DFT (r2SCAN) predicts that YMnCoGe2 (I-4m2) has a cobalt electric field gradient (Vzz) of -2.93 ×10²¹ V/m², an EFG asymmetry (Co) of 0.00, a size of the Co NMR quadrupolar coupling CQ of 29.7 MHz, a highest NQR transition frequency for Co of 6.37 MHz, a germanium electric field gradient (Vzz) of 7.59 ×10²¹ V/m² and an EFG asymmetry (Ge) of 0.72.
r2SCAN+rVV10 with HSE06 band edges predicts that the orthorhombic K2PtS2 (001)/tetragonal AgInSe2 (110) heterojunction has a valence band offset (film relative to the substrate) of 0.857 eV and a conduction band offset (film relative to the substrate) of 2.38 eV.
r2SCAN0 predicts that Mg3ZnTe4 (P-43m) has a static k value of 7.7.
hybrid DFT (HSE06) predicts that the Hg vacancy (V_{Hg}) in aktashite (Cu6Hg3As4S12) has a trap level Et − Ev (0/1-) of 0.04 eV, a trap depth Ec − Et (0/1-) of 1.21 eV, a trap level Et − Ev (1-/2-) of 0.16 eV and a trap depth Ec − Et (1-/2-) of 1.09 eV.
PET-MAD-S 1.6 (machine-learned potential) gives Al4NPAs2 (P-42m) ((001) biaxial strain, ε = +1%) a minimum optical phonon frequency ω_min at the Γ point (imaginary modes negative) of 123.1 cm⁻¹.
DFT (r2SCAN) gives SmPt2Ge2 (P4/nmm) a Sm-5d N(EF) per eV per Sm atom of 0.73, a Pt-5d N(EF) per eV per Pt atom of 0.36, a Ge-4s N(EF) per eV per Ge atom of 0.075 and a Ge-4p N(EF) per eV per Ge atom of 0.34.
r2SCAN+U predicts that BaVF5 (P212121) has a magnetic moment of 0.00 μ_B/atom.
DFT (r2SCAN) predicts that BiGa2O6 (P42/mnm) (remark: the magnetic order is undecided) has a magnetic moment of 0.11 μ_B/atom.
DFT (r2SCAN) predicts that the (001) surface of KLa2NbO6 (C2/m) has an E_surf of 0.52 J/m^2.
r2SCAN+rVV10 predicts that La5SnSe4 (I4/m) (remark: metallic, and in good metals electrons carry most of the heat) has a B/G of 1.88, a longitudinal elastic wave velocity (vl) of 4.29 km s⁻¹, a vt of 2.39 km s⁻¹, a mean acoustic wave velocity of 2.66 km s⁻¹, a Debye temperature of 256 K and a minimum lattice contribution to the thermal conductivity of 0.53 W/(m K).
MACE-MPA-0 (machine-learned potential) predicts that Pb3Sn2HgTe6 (C2/m) has a V/N of 33.5 Å3/atom.
r2SCAN+SOC predicts that AgGaTe2 (silver gallium ditelluride) (P-4m2) (remark: The undoped crystal's own electrons and holes change the coefficient by 10 μV/K or more up to 10¹⁹ per cm³ at 300 K, up to 10¹⁹ at 600 K and up to 10²⁰ at 900 K, and the second set's often at heavier doping and lower temperature too. Those values, of which some even have their sign reversed, hang on the gap, and on giving electrons and holes the same relaxation time. r2SCAN usually makes a gap too narrow. HSE06 gives these bands a gap of 0.31 eV) has a S (undoped, 300 K) of -87 uV/K, a S (undoped, 600 K) of -100 uV/K and a S (undoped, 900 K) of -88 uV/K.